First-principles data

## Cu₂ZnO₄ (space group I4₁/a)
r2SCAN results
volume of the unit cell: 285.0 Å³
number of atoms in the cell: 28

## CuTiF6 (space group P4/mmm)
HSE06 results
volume of the unit cell: 132.9 Å³
number of atoms in the cell: 8

## FrCs₂I₂Br (space group Cm)
PBEsol results
volume of the unit cell: 1283 Å³
number of formula units Z: 4
volume per atom: 53.47 Å³

## Li₂BiNbO₆ (space group R3̄)
PBE results
volume of the unit cell (hexagonal axes): 347.1 Å³
number of atoms in the cell: 30

## MgAgInSi (space group Cm)
PBEsol results
volume of the unit cell (8 atoms): 162.3 Å³

## NaBiTi2O6 (space group R3)
MACE-MPA-0 (machine-learned potential) results
volume of the unit cell (hexagonal axes, Z = 3): 363.4 Å³
volume per atom: 12.11 Å³

## In₂Ga₂AlP₅ (space group R3m)
SevenNet-l3i5 (machine-learned potential) results
volume of the unit cell (hexagonal axes): 688.1 Å³
number of formula units Z: 3

## HgWI₆ (space group P1̄)
r2SCAN+rVV10 results
volume of the unit cell: 579.2 Å³
number of formula units Z: 2
volume per atom: 36.20 Å³

## LiCdBi (space group F4̄3m)
vdW-DF-cx results
volume of the unit cell (Z = 4): 316.5 Å³

## PbHg₂ZnTe₄ (space group R3m)
PET-OMAD-S (machine-learned potential) results
volume of the unit cell (hexagonal axes): 850.4 Å³
number of formula units Z: 3

## inverse perovskite Ba3PbO (space group Pm-3m)
CHGNet 0.3.0 (machine-learned potential) results
volume of the unit cell: 171.1 Å³
number of atoms in the cell: 5

## Na₂BaNb₂O₇ (space group I4/mmm)
r2SCAN results
volume of the unit cell: 320.9 Å³
number of formula units Z: 2
volume per atom: 13.37 Å³

## alpha-quartz silica (space group P3₁21)
BKS (force field) results
volume of the unit cell: 114.5 Å³
number of atoms in the cell: 9

## SrPbTi2O6 (space group I4mm)
PBE results
volume of the unit cell (20 atoms): 257.1 Å³

## beta-platinum dioxide (space group Pnnm)
rev-vdW-DF2 results
volume of the unit cell: 65.22 Å³
number of formula units Z: 2

## AuAl8 (space group I4/mmm)
PBEsol results
volume of the unit cell (Z = 2): 290.0 Å³